{"formula": "Ba3Mg3Sb4", "sg": "I-43d, No. 220", "xc": "r2SCAN+rVV10", "total magnetic moment [μB/formula unit]": 0.00}
{"formula": "RuAuF6", "sg": "R-3", "xc": "hybrid DFT (HSE06)", "remark": "not the ground state", "total magnetic moment [μB/formula unit]": 3.00}
{"formula": "K2ScPaSe4", "sg": "P2/m", "xc": "r2SCAN+rVV10", "total magnetic moment [μB/formula unit]": 0.00}
{"formula": "hexagonal perovskite rubidium nickel chloride", "xc": "r2SCAN+U", "total magnetic moment [μB/formula unit]": 0.00}
{"formula": "CuZn2AlS4", "sg": "I-42m, No. 121", "xc": "r2SCANh", "total magnetic moment [μB/formula unit]": 0.00}
{"formula": "V2PdPtGe2", "sg": "Pmc2_1, No. 26", "xc": "rev-vdW-DF2", "remark": "not the ground state", "total magnetic moment [μB/formula unit]": 1.90}
{"formula": "rock-salt LaAs", "sg": "Fm-3m", "xc": "DFT (r2SCAN)", "total magnetic moment [μB/formula unit]": 0.00}
{"formula": "Rb2Hf3Te6", "sg": "C2/m", "xc": "r2SCAN+rVV10", "total magnetic moment [μB/formula unit]": 0.00}
{"formula": "Mg2ZnS3", "sg": "Cc, No. 9", "xc": "DFT (r2SCAN)", "total magnetic moment [μB/formula unit]": 0.00}
{"formula": "Na3AuNb2O4", "sg": "R-3m", "xc": "DFT (r2SCAN)", "total magnetic moment [μB/formula unit]": 0.00}
{"formula": "Pb2TiTaO6", "sg": "P4/mmm", "xc": "DFT (LDA)", "remark": "doubtful", "total magnetic moment [μB/formula unit]": 0.00}
{"formula": "Cs2AgFeCl6", "sg": "Fm-3m", "xc": "r2SCAN+U+rVV10", "total magnetic moment [μB/formula unit]": 0.00}
{"formula": "BiUTe", "sg": "P4/nmm", "xc": "DFT (r2SCAN)", "remark": "the magnetic order is undecided", "total magnetic moment [μB/formula unit]": 2.91}
{"formula": "L12 Pd3Fe", "sg": "Pm-3m", "xc": "DFT (LDA)", "total magnetic moment [μB/formula unit]": 4.30}
{"formula": "Nb2MoO3", "sg": "P4/mmm, No. 123", "xc": "DFT (PBEsol)", "total magnetic moment [μB/formula unit]": 0.00}
{"formula": "GeO2 (germania)", "sg": "Pnma, No. 62", "xc": "DFT (r2SCAN)", "total magnetic moment [μB/formula unit]": 0.00}
{"formula": "Ba3Hf3GeS10", "sg": "P-1", "xc": "r2SCAN+rVV10", "total magnetic moment [μB/formula unit]": 0.00}
{"formula": "Hf2Be2C3", "sg": "R-3m", "xc": "DFT (r2SCAN)", "total magnetic moment [μB/formula unit]": 0.00}
{"formula": "CsIr2Si2", "sg": "I4/mmm, No. 139", "xc": "r2SCAN+rVV10", "total magnetic moment [μB/formula unit]": 0.00}
{"formula": "Ca6Y2NiPt", "sg": "Amm2", "xc": "DFT (r2SCAN)", "total magnetic moment [μB/formula unit]": 0.00}
{"formula": "BaGa2As2", "sg": "P21/c", "xc": "r2SCAN+rVV10", "total magnetic moment [μB/formula unit]": 0.00}
{"formula": "KCr7O12", "sg": "R-3, No. 148", "xc": "PBE+U", "total magnetic moment [μB/formula unit]": 19.0}
{"formula": "Ra3MnN3", "sg": "P63/m", "xc": "r2SCAN+rVV10", "total magnetic moment [μB/formula unit]": 0.00}
{"formula": "CeSbSe", "sg": "P4/nmm, No. 129", "xc": "DFT (r2SCAN)", "remark": "the magnetic order is undecided", "total magnetic moment [μB/formula unit]": 0.9}
{"formula": "MgCd24Be7O32", "sg": "Cm", "xc": "hybrid DFT (HSE06)", "total magnetic moment [μB/formula unit]": 0.00}
{"formula": "Hf3N2S", "sg": "R3m, No. 160", "xc": "DFT (r2SCAN)", "total magnetic moment [μB/formula unit]": 0.00}
{"formula": "HgZnSi2As3P", "sg": "Pc, No. 7", "xc": "r2SCANh", "total magnetic moment [μB/formula unit]": 0.00}
{"formula": "Ni5Cu3", "sg": "R-3m, No. 166", "xc": "DFT (PBEsol)", "remark": "doubtful", "total magnetic moment [μB/formula unit]": 1.83}
{"formula": "Gd2W3O12", "sg": "Pbcn", "xc": "DFT (r2SCAN)", "total magnetic moment [μB/formula unit]": 0.00}
{"formula": "CsCl-type CaHg", "xc": "DFT (r2SCAN)", "total magnetic moment [μB/formula unit]": 0.00}
{"formula": "RhTe6Br3", "sg": "R-3, No. 148", "xc": "DFT (PBE)", "total magnetic moment [μB/formula unit]": 0.00}
{"formula": "CsYTe3O8", "sg": "R-3, No. 148", "xc": "r2SCAN+rVV10", "total magnetic moment [μB/formula unit]": 0.00}